Simulation summary

Crystal; Symmetry; Functional; Remark; Electronic part of the thermal conductivity at 300 K derived from the electrical resistivity via the W–F law [W/mK]; B/G; v_l [km/s]; Shear wave velocity [km/s]; Average elastic wave velocity v_m [km/s]; Debye temp. [K]; Minimal lattice thermal conductivity (k_min) [W/mK]
hafnium copper germanide HfCuGe; I4/mmm; r²SCAN; metallic, and in good metals electrons carry most of the heat; 61; 1.70; 4.91; 2.82; 3.13; 371; 0.93